DFT results

| Formula | Symmetry | System | Theory | Result |
|---|---|---|---|---|
| orthorhombic AuSn4(010)/monoclinic TaAs2(20-1) interface | - | - | r2SCAN+rVV10 | work of separation 1.27 J/m²; shortest distance across 2.64 Å; contact potential -0.68 eV |
| B1 MgO(100)/half-Heusler YNiSb(110) interface, coincidence cell 3 | - | - | r2SCAN+rVV10 | work of separation 0.680 J/m²; shortest distance across 2.35 Å; interface dipole -1.23 eV |
| ScIrGe | Pnma | holes | HSE06+SOC | highest power factor over relaxation time (300 K) 7.8 ×10¹⁰ W/(m K² s); highest power factor over relaxation time (600 K) 19 ×10¹⁰ W/(m K² s); highest power factor over relaxation time (900 K) 23 ×10¹⁰ W/(m K² s) |
| Cl4H4InN | I4_1/a, no. 88 | - | r2SCAN+rVV10 | quadrupole coupling size (H) 0.211 MHz; highest NQR line (H) 0.159 MHz; field gradient Vzz (In) 3.68 ×10²¹ V/m²; field gradient's asymmetry (In) 0.00; quadrupole coupling size (In) 68.7 MHz; highest NQR line (In) 11.4 MHz |